DFT results

r²SCAN+rVV10 predicts that the (100) facet of In31PdTe16Se32 in P1 has a surface energy per unit area of 0.5 J m⁻².

r²SCAN+rVV10 predicts that the Fm-3m LaP(100)/F-43m TiCoSb(100) interface has a work per unit area to separate the interface into two free surfaces of 2.54 J m⁻², a minimum atom–atom distance between film and substrate of 2.32 angstrom and an interface dipole potential step ΔV of -0.60 eV.

r2SCAN meta-GGA predicts that Al8Si in I4/mmm has a superconducting pairing gap of 0.40 meV, a relative variation of the superconducting energy gap Δ of 42 %, a London magnetic penetration depth of 23 nm, a superconducting coherence length of 470 nm, an electronic specific heat coefficient γ including electron-phonon enhancement of 12 mJ/(K² mol of formula units) and a sum of the spin-up and spin-down DOS at the Fermi energy of 0.37 per eV per atom.

r²SCAN+SOC predicts that a Nb substitutional on Ti (Nb_Ti) (10-fold site) in NiPtTi2Si2 in R3m (substituted fraction x = 1/8) (remark: doubtful: it includes the strain energy of another functional's geometry) has a substitution energy E_sub of 1.3 eV.

r²SCAN+U ΔSCF, scaled to measurement predicts that Rb2BaCa2ThO6 in C2/m has an estimated lowest 4f→5d absorption energy of Ce³⁺ of 2.17 eV.

r²SCAN+rVV10 predicts that TiPt3TeSe7 in Cm has a density of states within about 0.4 eV of the Fermi energy of 0.178 states/eV per atom.

r2SCAN meta-GGA predicts that Al3Nb2 in Fdd2 has a bulk modulus B of 149 GPa.

PBEsol+SOC gives Ga2FeTe4 in P-42m (remark: not the ground state) a net spin moment of 0.6 μB per atom.

r2SCAN meta-GGA predicts that MnNiCuAl in F-43m has a net spin moment of 1.0 μB per atom.

r²SCAN+rVV10 gives MnK2Sb2Se6 in C2/m a K 3p orbital occupancy per atom of 6.0, an occupied K 3p band center relative to the Fermi level of -14.28 eV, a Mn 3d orbital occupancy per atom of 5.3, an occupied Mn 3d band center relative to the Fermi level of -3.32 eV, a Sb 5s orbital occupancy per atom of 1.8 and an occupied Sb 5s band center relative to the Fermi level of -8.65 eV.

r²SCAN+D3(BJ) gives a sheet of NbS2Br2 in C2/m (3 monolayers) an energy of cleavage of 0.3 J m⁻².

r²SCAN+rVV10 gives Pt2CsSe3 in R-3m (300 K) a median v_g of heat-carrying phonons along the κ_max direction of 1.1 km/s and a median lifetime of phonons carrying heat along the best-conducting direction of 16 ps.

MS2 gives PdZr2N in P6_3/mmc a density of states within about 0.2 eV of the Fermi energy of 0.762 states/eV per atom.

r2SCAN meta-GGA predicts that Al2PtIrNi2Mn2 in P-4m2 has an electronic density of states N(E_F) with SO coupling of 0.44 per eV per atom and a cohesive energy including spin-orbit coupling of 4.95 eV atom⁻¹.

the RPA on the bulk modulus (on r²SCAN's orbitals) gives HfSb in P2_13 a random phase approximation (RPA) bulk modulus B of 120 GPa.

r²SCAN+rVV10 shifted to the HSE06 gap predicts that Re2O4Cl5 in P-1 has a n_∞ of 2.05, a high-frequency relative permittivity of 4.20, a n at 589 nm of 2.18, a birefringence Δn at long wavelengths of 0.127, an optical birefringence at 589 nm of 0.236 and a direct-transition absorption onset at α = 1 × 10⁴ cm⁻¹ of 2.29 eV.